{"compound": "Hf4Be4AlGe3", "space_group": "P-6m2", "method": "DFT-PBEsol", "atomic volume [Å^3/atom]": 14.6}
{"compound": "CsKMoBr6", "space_group": "F-43m", "method": "DFT-HSE06", "calculated E_gap [eV]": 0.00}
{"compound": "K4CdP2", "space_group": "R-3m", "method": "r2SCAN+rVV10", "E_above_hull [meV/atom]": 0.0, "cohesive energy Ec [eV per atom]": 2.19, "volumetric mass density [g/cm³]": 2.22}
{"compound": "Y4Te2SeS4", "space_group": "C2/m", "method": "r2SCAN and r2SCAN+rVV10", "static k value": 15.6}
{"compound": "K2PuCl6", "space_group": "C2/m", "method": "HSE12", "magnetization M [Bohr magnetons per atom]": 0.44}
{"compound": "dihafnium nitride", "space_group": "P4_2/mnm", "method": "r2SCAN+rVV10", "volumetric mass density [g/cm³]": 13.48, "energy relative to the most stable decomposition products [meV/atom]": 12, "cohesive energy Ec [eV per atom]": 7.46, "density of states at the Fermi level [per eV per atom]": 0.397}
{"compound": "Ta2Mo3", "space_group": "I4/mmm", "method": "DFT-r2SCAN", "lattice parameter along the a axis [Å]": 3.197, "unit cell dimension c [Å]": 16.07, "volumetric mass density [g/cm³]": 13.14, "average nearest-neighbour interatomic distance [Å]": 2.745}
{"compound": "AlB2-type vanadium diboride", "space_group": "P6/mmm", "method": "DFT-r2SCAN", "Fermi-level DOS projected onto V 3d orbitals (per eV per V atom)": 1.05, "Fermi-level DOS projected onto B 2p orbitals (per eV per B atom)": 0.057}
{"compound": "Zr3Ge", "space_group": "Pm-3m", "method": "DFT-PBEsol", "atomic volume [Å^3/atom]": 19.7}
{"compound": "Ba2ZnSe2F2", "space_group": "P-4m2", "method": "DFT-r2SCAN", "phonon frequency ω of the mode with the highest Raman intensity [1/cm]": 210, "percentage contribution of the strongest mode to the total integrated Raman intensity": 29, "Raman efficiency dS/dΩ of the most intense line [×10⁻⁹ per cm per sr]": 81, "summed Raman efficiency ΣS_i (all peaks) [×10⁻⁹ per cm per sr]": 280, "average electronic contribution to the dielectric constant": 4.57}
{"compound": "Nb2Mo2O11", "space_group": "Cm", "method": "DFT-r2SCAN", "ΔEf [eV per atom]": -2.44}
{"compound": "Cu2BeSnTe4 (1 1 2) surface", "space_group": "I-42m", "method": "r2SCAN+rVV10", "surface energy [J/m^2]": 0.49}
{"compound": "Y3Sc", "space_group": "P-6m2", "method": "DFT-r2SCAN", "principal component of the electric field gradient at the scandium site [×10²¹ V/m²]": 0.62, "ηQ(Sc)": 0.00, "magnitude of e²qQ/h at the Sc site [MHz]": 3.31, "highest NQR transition frequency for Sc [MHz]": 0.710}
{"compound": "Mn2Ni3P", "space_group": "R-3m", "method": "DFT-r2SCAN", "worst-axis ρ0λ [×10⁻¹⁶ Ω m²]": 19.0}
{"compound": "Ta14NbIr", "space_group": "Cmmm", "method": "DFT-r2SCAN", "DOS at the Fermi level [per eV per atom]": 0.98}
{"compound": "Ag3Ru on amorphous ZrO2", "method": "DFT-r2SCAN", "remark": "a learned potential made the glass", "workfunction of the detached gate metal [eV]": 4.235, "work per unit area to separate the interface without relaxation [J/m^2]": 0.571}